beta-Ba2TiO4, O-site N, 4e position (0.28, 0.01, 0.57), grown under conditions most conducive to this defect | r2SCAN with HSE06 band edges (remark: further charges may be stable) | E_form (EF at midgap): 1.59 eV